Calculated properties

## Mn3Rh (No. 221), +2.25% biaxial strain parallel to (001), zero out-of-plane strain
PBEsol results
remark: doubtful
frequency of the lowest Γ-point optical mode (negative values denote imaginary frequencies): 169.8 1/cm

## Na4HgP2 (No. 166), (10-11)-oriented surface
r2SCAN+rVV10 results
surface energy: 0.36 J/m²

## Na5CuO2(CO3) (No. 25)
r2SCAN results
NN C–O separation: 1.29 Å
NN Cu–O separation: 1.79 Å
NN Na–O separation: 2.22 Å

## rutile CrO2 (No. 136)
vdW-DF-cx results
local spin moment on Cr: 1.73 μB

## P63mc InN(10-10)/Fd-3m C(100) heterointerface, lattice match 3
r2SCAN+rVV10 with dielectric-dependent hybrid r2SCAN band edges results
remark: this method missed its lab check
valence band step from C to InN: -0.26 eV
conduction band step from C to InN: -5.06 eV

## ordered AuTe0.25Se0.25S1.5 (No. 1), lattice fixed to that of Ag4TeSeS6
PBEsol results
computed lowest direct band-gap energy E_dir: 0.651 eV

## K2Ir(NH3)Cl5 (No. 62)
r2SCAN results
E_above_hull: 0.0 meV atom⁻¹
E_coh per atom: 3.46 eV/atom
mass density: 3.20 g/cm^3
formation energy per atom including spin-orbit coupling: -1.207 eV/atom

## YCoSn (No. 12)
r2SCAN results
Vzz(Sn): -16.3 ×10²¹ V/m²
EFG asymmetry parameter η at the Sn site: 0.99

## Ga2BiSb (No. 122)
r2SCAN+rVV10 results
magnetic moment per atom: 0.00 Bohr magnetons per atom

## ordered CdTe0.2S0.8 (No. 119), Li atom occupying a Cd lattice site, 4e (0, 0, 0.41), under optimal growth conditions for forming this defect
r2SCAN+rVV10 with HSE06 band edges results
formation energy with the Fermi level at midgap: 0.35 eV

## W25O75 glass, Ti at an interstitial site, arithmetic mean over sites
HSE06 results
remark: this method missed its lab check; a learned potential made the glass
ε_vert(+3→+4) − E_VBM: 1.19 eV
EC − Et, vertical transition +3 → +4: 2.54 eV

## CsNiNbO2F4 (No. 5)
r2SCAN+U results
E_above_hull: 2 meV atom⁻¹
mass density: 4.50 g/cm^3

## benitoite (BaTiSi3O9)
r2SCAN results
average QTAIM atomic volume of Ba: 26.1 Å3
average QTAIM atomic volume of Ti: 6.7 Å3
average QTAIM atomic volume of Si: 2.8 Å3
average QTAIM atomic volume of O: 15.9 Å3

## Hf3FeIr2 (P4/mmm), on the lattice of Hf3FeCo2
PBEsol results
remark: doubtful
magnetic moment per atom: 0.13 Bohr magnetons per atom

## NaAg2TlCl6 (No. 146)
r2SCAN results
atomic volume: 25.0 Å³ per atom

## V5Ru2 (No. 12)
r2SCAN results
bulk modulus K: 245 GPa

## ordered CdS0.2Te0.8 (No. 44)
GW (G0W0@r2SCAN) results
computed E_gap: 1.57 eV

## CrZr3S8 (R-3m), at 600 K
r2SCAN+rVV10 results
phonon frequency below which 50% of the heat is carried: 35 1/cm
phonon frequency below which 90% of the heat is carried: 105 1/cm

## Mn5Sn(PO4)6 (No. 1)
r2SCAN+U results
C44: 45.2 GPa
C55: 56.1 GPa
C66: 47.5 GPa
C14: 10.1 GPa
C15: 1.6 GPa
C16: -2.5 GPa

## Hf4ZnN2 (No. 63)
r2SCAN results
N(EF) with SOC: 0.26 per eV per atom
cohesion energy calculated with SO coupling: 6.26 eV/atom

## Li4CuNi3O8 (No. 12)
r2SCAN+U results
Js: 0.085 T

## Co2TiO4 (No. 74)
HSE06 results
computed minimum direct band gap: 2.32 eV

## Si29Se40Te31 glass
r2SCAN+rVV10 results
remark: a learned potential made the glass
electronic dielectric constant εel: 5.88
static dielectric constant: 7.72

## P-3m1 SrMg2As2(0001)/F-43m GaAs(110) heterointerface
r2SCAN+rVV10 with HSE06 band edges results
valence band step from GaAs to SrMg2As2: -0.56 eV
conduction band step from GaAs to SrMg2As2: -0.01 eV

## Y3BiO7 (No. 2), N atom occupying an O lattice site, Wyck. 2i, x/a = 0.3, y/b = 0.07, z/c = 0.51
HSE06 results
remark: further charges may be stable
(3+/2+) charge transition level above the VBM: 1.17 eV
(3+/2+) charge transition level below the CBM: 1.88 eV
(2+/1+) charge transition level above the VBM: 1.41 eV
(2+/1+) charge transition level below the CBM: 1.64 eV
(1+/0) charge transition level above the VBM: 2.00 eV
(1+/0) charge transition level below the CBM: 1.05 eV

## Ni2AlSi (Fm-3m)
PBEsol results
remark: without LO-TO splitting
highest-frequency Γ mode without LO–TO splitting: 338 1/cm

## Fd-3m Lu2Ti2O7(100)/P213 RuGe(100) heterointerface
r2SCAN+rVV10 with HSE06 band edges results
valence band step from RuGe to Lu2Ti2O7: -3.64 eV
conduction band step from RuGe to Lu2Ti2O7: 0.0826 eV

## La2Ir3GaSi4 (No. 115)
r2SCAN results
elastic shear modulus: 41.2 GPa
elastic modulus (E): 113 GPa
Poisson's ratio (μ): 0.38
mass density: 9.57 g/cm^3
modulus of hydrostatic compression: 151 GPa
universal elastic anisotropy index: 0.79

## Sr2CdTcO6 (P-1)
HSE06 results
largest absolute integrated magnetization in any Tc atomic sphere: 0.53 μB

## MgB2O4 (No. 15)
r2SCAN, with faces that a learned potential relaxed and DFT didn't results
5 nm particle formation energy from slabs optimized with a machine learning potential rather than DFT: -2.662 eV/atom

## SrY4In5 (No. 123), (110)-oriented surface, d_slab = 5.3 Å
WC results
remark: doubtful
density of electronic states g(E) within roughly 0.2 eV on either side of the Fermi level: 0.881 states/eV per atom

## ordered In0.75Ga0.25Bi (No. 215)
HSE06 results
computed E_gap: 0.00 eV